Simulation summary

DFT-r2SCAN gives the calcium iron iridium phosphide CaFeIrP2 [I-4m2, no. 119] (remark: The state that began with all its spins parallel has lost its moments, and lies 33 meV per spin above this order in r2SCAN, which is far less than parallel spins do in the model. So its spins don't follow the model, and none of these values can be relied on) a Curie–Weiss θ of -486 K. DFT-PBEsol gives CsAsF6 (cesium hexafluoroarsenate) [R-3m, no. 166] (remark: doubtful) a cell volume per atom of 18.2 Å^3/atom. DFT-PBEsol gives the rubidium potassium silver arsenide RbKAgAs [P21/m, no. 11] a Debye temperature (elastic) of 169.5 K. DFT-r2SCAN gives holmium aluminate perovskite an enthalpy of formation of -3.68 eV per atom. DFT-r2SCAN predicts that the lutetium zirconium oxide Lu2ZrO5 [Cmcm, no. 63] (T/K = 300) has a κ_lat (a axis) of 13 W/(m K), a lattice contribution to the b-axis thermal conductivity of 8.7 W/(m K) and a κL along c of 14 W/(m K). r2SCAN + spin-orbit coupling gives the thorium aluminum hydride Th2AlH4 [I4/mcm, no. 140] (remark: The undoped crystal's own electrons and holes change the coefficient by 10 μV/K or more up to 10²¹ per cm³ at 300 K, up to 10²¹ at 600 K and up to 10²¹ at 900 K, and the second set's often at heavier doping and lower temperature too. Those values hang on the overlap, and on giving electrons and holes the same relaxation time. r2SCAN can close a real gap. HSE06 gives these bands no gap) a S_undoped(300 K) of 4 uV/K, a S_undoped(600 K) of 6 uV/K and a S_undoped(900 K) of 3 uV/K. r2SCAN+rVV10 predicts that HgBeTe2 [I-42d] (at 300 K) has a lattice thermal conductivity of 1.7 W/(m K), an isotopically pure κph of 1.7 W/(m K), a lattice thermal conductivity at a grain size of 100 nm of 0.90 W/(m K), a lattice heat diffusivity of 1.2 mm²/s, a heat capacity at constant volume (Cv) of 1.37 MJ/(m³ K) and a heat-capacity-weighted mean anharmonic linewidth relative to frequency (%) of 2.4. DFT-HSE06 gives Sr4Ta3NbO14 [Amm2] (remark: doubtful: it includes the strain energy of another functional's geometry) a ΔE_mix vs. Cmcm Sr2Ta2O7 and Cmcm Sr2Nb2O7 of -1.012 meV per atom. DFT-r2SCAN predicts that the yttrium iridium aluminum germanide Y2IrAl7Ge4 [P-421m, no. 113] has an enthalpy of formation of -0.55 eV per atom. DFT-PBEsol gives TaPtCu4 [F-43m] an intrinsic resistivity at 300 K of 45.3 uOhm cm. DFT-r2SCAN predicts that intermetallic Y2Ru2In [Immm, no. 71] has a Vzz(Y) of -5.46 ×10²¹ V/m², an Y quadrupolar asymmetry parameter ηQ of 0.22, a Vzz(Ru) of 0.99 ×10²¹ V/m², a Ru quadrupolar asymmetry parameter ηQ of 0.79, an absolute value of eQV_zz/h at the ruthenium nucleus of 11.0 MHz and a highest pure quadrupole resonance frequency of ruthenium of 3.00 MHz. DFT-r2SCAN predicts that Hf3ZrO8 [I-42m] has a constant-volume specific heat (Cv, 298 K) of 0.300 J g⁻¹ K⁻¹. r2SCAN + spin-orbit coupling predicts that LaP5 (lanthanum pentaphosphide) [P21/m, no. 11] (remark: The undoped crystal's own electrons and holes change the coefficient by 10 μV/K or more up to 10¹⁸ per cm³ at 300 K, up to 10¹⁹ at 600 K and up to 10²⁰ at 900 K, and the second set's often at heavier doping and lower temperature too. Those values, of which some even have their sign reversed, hang on the gap, and on giving electrons and holes the same relaxation time. r2SCAN usually makes a gap too narrow. HSE06 gives these bands a gap of 0.61 eV) has a thermopower of the undoped material at room temperature assuming DOS-proportional scattering of 150 uV/K, a thermopower of the undoped material at 600 K assuming DOS-proportional scattering of -16 uV/K and a thermopower of the undoped material at 900 K assuming DOS-proportional scattering of -41 uV/K. DFT-r2SCAN predicts that Ba2Ca2Cu3HgO8 (Hg-1223) [P4/mmm, no. 123] (T/K = 600) has a median phonon group velocity (heat-carrying modes, κ_max direction) of 2.1 km/s and a median phonon scattering time for heat-carrying modes in the direction of best heat conduction of 0.98 ps. DFT-r2SCAN predicts that Mn3Si (trimanganese silicide) [I4/mmm, no. 139] has an imaginary dielectric function ε2 (interband only) at 0.5 eV of 34, an imaginary dielectric function ε2 (interband only) at 0.75 eV of 25, an imaginary dielectric function ε2 (interband only) at 1 eV of 23, an imaginary dielectric function ε2 (interband only) at 1.25 eV of 23, an imaginary dielectric function ε2 (interband only) at 1.5 eV of 25 and an imaginary dielectric function ε2 (interband only) at 2 eV of 23. DFT-r2SCAN gives intermetallic Sc4TlAl(11-20) surface [P-6m2, no. 187] a γ_surf of 1.19 J/m². DFT-r2SCAN predicts that intermetallic Ag2Au9Al4 [P-3m1, no. 164] has a ρλ product along the least favorable axis of 17.6 ×10⁻¹⁶ Ω m². DFT-r2SCAN gives WYSrNaO6 [F-43m, no. 216] a cell volume per atom of 13.9 Å^3/atom. DFT-r2SCAN gives the zirconium iron arsenide Zr3Fe4As4 [Pm, no. 6] a second-order elastic constant C11 of 186 GPa, a second-order elastic constant C12 of 97.5 GPa, a second-order elastic constant C13 of 69.7 GPa, a second-order elastic constant C22 of 185 GPa, a second-order elastic constant C23 of 82.0 GPa and a second-order elastic constant C33 of 199 GPa. r2SCAN with HSE06 band edges gives Mg-site Al (AlMg) in MgTi2O10P2 [P21/c, no. 14] (remark: further charges may be stable) a photoluminescence linewidth at room temperature for recombination of a valence-band hole with the defect in charge state 0 of 0.74 eV. r2SCAN+rVV10 predicts that the barium actinium manganese sulfide BaAc2MnS5 [I4/mcm, no. 140] has a Mn spin moment magnitude (with SOC) of 3.99 μB. DFT-r2SCAN gives AlGa2Pt2PdZr3 [Amm2, no. 38] a real part ε1 of the complex permittivity for 633 nm light of 12 and an imaginary part of the dielectric function at 633 nm of 30. r2SCAN + spin-orbit coupling predicts that the yttrium scandium indium telluride Y2ScIn3Te6 [C2/m, no. 12] (remark: The undoped crystal's own electrons and holes change the coefficient by 10 μV/K or more up to 10¹⁹ per cm³ at 300 K, up to 10¹⁹ at 600 K and up to 10²⁰ at 900 K, and the second set's often at heavier doping and lower temperature too. Those values, of which some even have their sign reversed, hang on the overlap, and on giving electrons and holes the same relaxation time. r2SCAN can close a real gap. HSE06 gives these bands no gap) has a S_undoped(300 K) of -32 uV/K, a S_undoped(600 K) of -13 uV/K and a S_undoped(900 K) of 2 uV/K. DFT-r2SCAN predicts that Sc6Si5 [Ibam] has a ⟨V_Bader⟩(Sc) of 11.6 Å^3 and a ⟨V_Bader⟩(Si) of 27.7 Å^3. r2SCAN+D3(BJ)-ATM+SOC gives intermetallic Li3MgIr4Zn4 [Cm, no. 8] a cell volume per atom of 13.5 Å^3/atom. DFT-HSE06 predicts that the Se 3d5/2 core level of Ge2TeSe [R-3m] has a core-level binding energy referenced to the VBM of 53.35 eV. r2SCAN+rVV10 predicts that Sn–Ge–Sb–Se glass (5 at.% Sn, 22 at.% Ge, 14 at.% Sb and 59 at.% Se) (remark: a learned potential made the glass) has a density ρ of 4.792 g/cc, a Young's modulus of 19.551 GPa, a mean number of nearest neighbours of 2.663, an average distance between bonded atoms of 2.519 angstrom and a formation energy E_f of -0.204 eV per atom. DFT-r2SCAN gives ZnGeO3 (zinc metagermanate) [Amm2, no. 38] (remark: signs depend on the cell's orientation) a second harmonic generation (SHG) coefficient d32 of 2.31 pm/V, a second harmonic generation (SHG) coefficient d33 of -1.80 pm/V and a second harmonic generation (SHG) coefficient d31 of 1.17 pm/V. DFT-r2SCAN gives the tantalum iridium silicide TaIrSi [Pnma, no. 62] (remark: −1.39 eV on another face) a r²SCAN adsorption energy of OH of -1.597 eV. DFT-r2SCAN gives intermetallic BaZn2Ga2 [P4/nmm, no. 129] a ⟨V_Bader⟩(Ba) of 26.1 Å^3, a ⟨V_Bader⟩(Zn) of 19.5 Å^3 and a ⟨V_Bader⟩(Ga) of 22.3 Å^3. r2SCAN+rVV10 predicts that the cesium lead oxide Cs2PbO2 [P-1, no. 2] has an upper limit of the phonon spectrum of 525 cm⁻¹, a highest LO phonon frequency at Γ of 525 cm⁻¹, an average phonon wavenumber of 165 cm⁻¹, a Debye temperature θD from the average phonon frequency of 317 K, a largest gap in the vibrational density of states (VDOS) of 25 cm⁻¹ and a zero-point energy of 30.7 meV per atom. DFT-HSE06 predicts that an interstitial C atom (C(i)) in AlMgO glass (atomic ratio Al:Mg:O = 28.6:14.3:57.1) (site-averaged) (remark: this method failed its lab check; a learned potential made the glass) has an effective Hubbard U in charge state +2 of 2.71 eV, an effective Hubbard U in charge state +1 of -0.43 eV, an effective Hubbard U in charge state 0 of 0.40 eV, an effective Hubbard U in charge state -1 of 0.88 eV and an effective Hubbard U in charge state -2 of -0.16 eV.